Simulation summary

ordered Ba1.5Sr0.5ZnWO6 (space group R3m, #160), La incorporated on the Sr sublattice (La(Sr)), at the chemical potential limit most favorable to the defect by r²SCAN with HSE06 band edges (remark: further charges may be stable) -> ΔE_f(q = +1) with the Fermi energy at the VBM -2.96 eV, ΔE_f(q = 0) with the Fermi energy at the VBM 0.84 eV